DFT results

We ran r2SCAN+rVV10 on a vertical PtTeS/HfNBr heterostructure of monolayers and found that its binding energy is 14.2 meV/Å², its spacing is 3.41 Å and its interface dipole is 0.160 eV.